Q: What does DFT-r2SCAN give for V3ZrC in Pnma?
A: The electronic DOS at the Fermi energy is 0.85 per eV per atom.